DFT results

When NiAg3InBi (space group P3m1) is calculated with r2SCAN, the unit cell volume (Z = 1) is 116.5 Å³.